Computed values

| Formula | Symmetry | Theory | Remark | Result |
|---|---|---|---|---|
| HgMgSeTe | R3m, #160 | PBEsol | - | volume of the conventional unit cell (hexagonal axes) 365.6 Å³; number of formula units Z 3; volume per atom 30.47 Å³ |
| PaAsSe | P4/nmm, #129 | r2SCAN | doubtful | volume of the conventional unit cell (Z = 2) 137.9 Å³ |